The (001) face of orthorhombic Na4Pd2O in Pmma was studied in DFT (r2SCAN), where its WF equals 3.40 eV.
Within r2SCAN+rVV10, cubic LaTe(100) deposited on hexagonal CdSe(11-20) is found to have a shortest nearest-neighbour distance across the interface of 2.92 angstrom and an interfacial dipole of -1.60 eV.
Within hybrid DFT (HSE06), the (11-1) face of monoclinic ordered AgGaTe1.5S0.5 in C2 (top layer S, then Ga, from the bulk band edges) is found to have a valence band maximum below the vacuum level of 5.67 eV.
Pm-3m RuAl(110) on P63mc BeO(11-20) was studied in r2SCAN+rVV10 with HSE06 band edges (remark: this method failed a lab check: a barrier's change between two metals on one substrate), where its n-type barrier height equals 5.08 eV and its p-type barrier height equals 4.51 eV.